Crystal & Space group & Functional & Result \\
\hline
Cu3Si4O10(OH)2 & P-1 & r²SCAN+U+rVV10 & unit cell volume 222.8 Å³; number of formula units Z 1 \\
BaTi6Ta3C6O6 & C2/m & r2SCAN & unit cell volume 551.8 Å³; number of atoms in the cell 44 \\
potassium sodium thorium oxide K$_{2}$Na$_{2}$ThO$_{4}$ & C2/m & r2SCAN & unit cell volume (Z = 2) 334.4 Å³; volume per atom 18.58 Å³ \\
KTa(BO$_{3}$)$_{2}$ & R-3 & r²SCAN+rVV10 & unit cell volume (hexagonal axes) 366.3 Å³; number of formula units Z 3; volume per atom 12.21 Å³ \\
tantalum niobium vanadium silicide TaNbVSi$_{6}$ & P2 & AM05 & unit cell volume (9 atoms) 123.4 Å³ \\
zirconium carbide ZrC & P6$_{3}$mc & LDA & unit cell volume 115.5 Å³; number of formula units Z 4; volume per atom 14.44 Å³ \\
Ir-Mn-Ag compound IrMn$_{3}$Ag$_{2}$ & Pm & r2SCAN & unit cell volume (6 atoms) 93.46 Å³ \\
Ba-Ir-Zn compound BaIr$_{3}$Zn$_{2}$ & P6/mmm & r2SCAN & unit cell volume 108.6 Å³; number of atoms in the cell 6 \\
tungsten zirconium silicide WZrSi$_{2}$ & Pmc2$_{1}$ & PET-OMAD-S (machine-learned potential) & unit cell volume 123.1 Å³; number of formula units Z 2 \\
indium gallium aluminum phosphide InGa$_{4}$AlP$_{6}$ & Pmm2 & r2SCAN & unit cell volume 253.4 Å³; number of formula units Z 1 \\
lithium cadmium tin bromide Li$_{2}$CdSnBr$_{6}$ & R3 & PBEsol & unit cell volume (hexagonal axes) 801.0 Å³; number of atoms in the cell 30; volume per atom 26.70 Å³ \\
triclinic Ag$_{2}$Mo$_{2}$O$_{7}$ & - & HSE06 & unit cell volume (Z = 2) 315.7 Å³ \\